Within r2SCAN meta-GGA, CuPt-ordered AsIn2Sb is found to have a unit cell volume (hexagonal axes) of 382.0 Å³ and a number of formula units Z of 3.
In4GaAs4Sb (R3m) was studied in DFT (PBEsol), where its unit cell volume (hexagonal axes) equals 849.6 Å³ and its number of formula units Z equals 3.
ZrTi2Rh2In3 (Amm2) was studied in r2SCAN meta-GGA, where its unit cell volume equals 295.2 Å³ and its number of atoms in the cell equals 16.
CoPd5 (P-62m) was studied in r2SCAN meta-GGA, where its unit cell volume (Z = 1) equals 86.97 Å³.
Sc4Hf3O12 (scandium hafnium oxide) (P-1) was studied in r2SCAN meta-GGA, where its unit cell volume equals 441.2 Å³ and its number of atoms in the cell equals 38.
Ba2HfPbO6 (barium hafnium lead oxide) (P4/mmm) was studied in PET-OMAD-S (machine-learned potential), where its unit cell volume (10 atoms) equals 150.2 Å³ and its volume per atom equals 15.02 Å³.
As2Bi2Ga3In (Pmm2) was studied in DFT-LDA, where its unit cell volume equals 223.9 Å³ and its number of formula units Z equals 1.
LiMgPtSn (F-43m) was studied in r²SCAN+rVV10, where its unit cell volume equals 264.2 Å³, its number of formula units Z equals 4 and its volume per atom equals 16.51 Å³.
Within r2SCAN meta-GGA, Be2PN3 (Pnma) is found to have a unit cell volume (Z = 4) of 190.6 Å³ and a volume per atom of 7.940 Å³.
Within r2SCAN meta-GGA, As2Ca2Fe2LaLuN6Nb2SSr (I4mm) is found to have a unit cell volume of 594.4 Å³ and a number of formula units Z of 2.
MgLaPdSi2 (magnesium lanthanum palladium silicide) (F222) was studied in DFT (PBEsol), where its unit cell volume (Z = 4) equals 376.1 Å³.
Within PET-MAD-S 1.6 (machine-learned potential), C2GeSn (R3m) is found to have a unit cell volume (hexagonal axes) of 174.0 Å³, a number of formula units Z of 3 and a volume per atom of 14.50 Å³.
intermetallic Mo3Ni (Pm-3m) was studied in MACE-MPA-0 (machine-learned potential), where its unit cell volume (4 atoms) equals 57.75 Å³.
Within B3LYP, PbMg26Se27 (Fm-3m) is found to have a unit cell volume (216 atoms) of 4646 Å³.
intermetallic HfAu (Pmma) was studied in DFT (PBEsol), where its unit cell volume equals 74.75 Å³ and its number of atoms in the cell equals 4.
Within DFT (PBEsol), AsCCr4Mg2 (P-3m1) is found to have a unit cell volume of 104.6 Å³ and a number of atoms in the cell of 8.
Within r²SCAN+D4, AgAlS2 (silver aluminum sulfide) (Pna21) is found to have a unit cell volume of 336.7 Å³ and a number of formula units Z of 4.
Within r²SCAN+rVV10, Na2SnSe3 (P21/c) is found to have a unit cell volume of 655.9 Å³ and a number of atoms in the cell of 24.
Within r2SCAN meta-GGA, intermetallic LaRhSn2 (Cmcm) is found to have a unit cell volume (Z = 4) of 398.7 Å³ and a volume per atom of 24.92 Å³.
Within r²SCAN+rVV10, NaAlS2 (sodium aluminum sulfide) (P-4m2) is found to have a unit cell volume (4 atoms) of 90.08 Å³.
Ag3CMg (Pm-3m) was studied in DFT (PBE), where its unit cell volume (Z = 1) equals 82.35 Å³ and its volume per atom equals 16.47 Å³.
Within WC, TiFeRhGe (titanium iron rhodium germanide) (F-43m) is found to have a unit cell volume of 210.2 Å³ and a number of atoms in the cell of 16.
Zr2NbC3 (zirconium niobium carbide) (Pnma) was studied in r2SCAN meta-GGA, where its unit cell volume (Z = 4) equals 297.4 Å³.
Within vdW-DF-C09, Pb7Bi3O2 (lead bismuth oxide) (I4/mmm) is found to have a unit cell volume (Z = 2) of 675.0 Å³ and a volume per atom of 28.13 Å³.